Computed values

[Hartree-Fock] ScNbO4 (Pnc2): lowest optical phonon at the zone centre (negative if imaginary) = 183.9 cm⁻¹
[DFT (PBEsol)] tetragonal zircon BiVO4 (I41/amd), +1.5% biaxial strain in the (001) plane: lowest optical phonon at the zone centre (negative if imaginary) = 69.54 cm⁻¹
[PET-OMAD-S (machine-learned potential)] tetragonal VMoN (P4/nmm): lowest optical phonon at the zone centre (negative if imaginary) = 96.85 cm⁻¹
[HSE06 hybrid DFT] tetragonal SrCo2B2N (I4/mmm), under 5 GPa pressure: lowest optical phonon at the zone centre (negative if imaginary) = 162.8 cm⁻¹
[r2SCAN meta-GGA] tetragonal GeS2 (I-42d), under 4 GPa pressure: lowest optical phonon at the zone centre (negative if imaginary) = 117.0 cm⁻¹, mean lattice thermal conductivity at 300 K = 7.102 W/(m K), lattice thermal conductivity across the c axis at 300 K = 5.554 W/(m K), lattice thermal conductivity along the c axis at 300 K = 10.20 W/(m K), mean lattice thermal conductivity at 300 K with a single isotope of each element = 7.367 W/(m K)
[DFT (PBEsol)] trigonal TiW2CN2 (P3m1): lowest optical phonon at the zone centre (negative if imaginary) = 121.6 cm⁻¹
[HSE06 hybrid DFT] rhombohedral Zr4Cr (R-3m): lowest optical phonon at the zone centre (negative if imaginary) = 113.6 cm⁻¹
[DFT (PBEsol)] rhombohedral Li2CdGeBr6 (R3), fixed Li2CdSnBr6 cell: lowest optical phonon at the zone centre (negative if imaginary) = 51.47 cm⁻¹, mean electronic relative permittivity = 4.840, long-wavelength refractive index (mean over directions) = 2.200, birefringence (extraordinary less ordinary index) = 0.029
[DFT (PBEsol)] trigonal MgCdSSe (P3m1), under 1 GPa pressure: lowest optical phonon at the zone centre (negative if imaginary) = 25.79 cm⁻¹
[r2SCAN meta-GGA] MgZn2SSe2 (P3m1), on the lattice of MgCd2SSe2: lowest optical phonon at the zone centre (negative if imaginary) = -58.51 cm⁻¹
[DFT (PBEsol)] cubic InCu4Sn (F-43m): lowest optical phonon at the zone centre (negative if imaginary) = 56.46 cm⁻¹
[DFT (PBEsol)] B6Sb5P (P31m), +4.5% shear strain between [11-20] and [0001]: lowest optical phonon at the zone centre (negative if imaginary) = 97.39 cm⁻¹
[r2SCAN meta-GGA] monoclinic SrTa2S5O (Cm), [001] axis strained uniaxially by -1%: lowest optical phonon at the zone centre (negative if imaginary) = -46.33 cm⁻¹, mean electronic relative permittivity = 7.201, long-wavelength refractive index (mean over directions) = 2.683
[r2SCAN meta-GGA] tetragonal ordered Mg0.25Zn0.75O (P-4m2), fixed CdZn3O4 cell: lowest optical phonon at the zone centre (negative if imaginary) = 105.0 cm⁻¹
[DFT (PBEsol)] trigonal MgLaAg2Zn2 (P-3m1): lowest optical phonon at the zone centre (negative if imaginary) = 56.87 cm⁻¹
[HSE06 hybrid DFT] tetragonal VRuCo2 (P4/mmm): lowest optical phonon at the zone centre (negative if imaginary) = 182.6 cm⁻¹